First-principles data

According to r²SCAN+U, Sc3CrO6 (space group R-3) has an asymptotic Curie temperature of 0.052 K.
At the GGA-PBEsol level, tetragonal Sc2Cu2Ga (space group P4/mbm) (+2.4% axial strain in the [110] direction) shows an average volume per atom of 16.6 Å^3/atom.
According to GGA-PBEsol, TiAlO3 (space group R-3) (+1% biaxial strain in the (0001) plane, other dimensions held) has a wavenumber of the lowest-lying optical phonon at the Brillouin zone centre (negative if imaginary) of 28.71 cm^-1.
According to LC-ωPBE, stannite-type CuMn2InSe4 (space group I-42m) (-0.5% axial strain in the [110] direction) has a calculated min. direct gap of 6.444 eV and a maximum spin magnetic moment on a single atom of 4.532 Bohr magnetons.
At the mTASK level, Sr2CoH5 (space group I4mm) shows a hole effective mass m_h* harmonically averaged over directions of 1.630 m0.
According to an independent-particle absorption spectrum (r²SCAN, shifted to HSE06's gap), cubic Cd8Te7Se (space group F-43m) has a calculated absorption onset relative to the band gap of 0.03 eV.
At the r²SCAN+rVV10 with HSE06 band edges level, a N_S center in monoclinic PdGeSeS2 (space group C2/m) (Wyckoff site 4i, x = 0.13, y = 0, z = 0.96) shows an acceptor ionization energy (-/0) of 0.79 eV and a (-/0) thermodynamic transition level below the conduction band edge of 1.25 eV.
According to r²SCAN, tetragonal Ni5Zn2Ge (space group I4/mmm) has a formation energy per atom of -0.21 eV atom⁻¹.
At the r²SCAN level, Ba3Mo2As4 (space group P-43m) shows a net magnetization of 0.00 μB per atom.
At the r²SCAN+U level, tetragonal GaMoO4 (space group I4_1md) shows a bulk modulus B of 221 GPa.
At the PET-OMat-S (machine-learned potential) level, orthorhombic TiGaSi (space group Cmcm) (under 9 GPa) shows a wavenumber of the lowest-lying optical phonon at the Brillouin zone centre (negative if imaginary) of 113.5 cm^-1.
At the r²SCAN level, cubic MgPt3 (space group Pm-3m) shows a calculated density of 16.70 g/cm³, an energy relative to the most stable decomposition products of -45 meV atom⁻¹, a cohesive energy per atom of 5.31 eV atom⁻¹ and a Fermi-level density of states of 0.94 per eV per atom.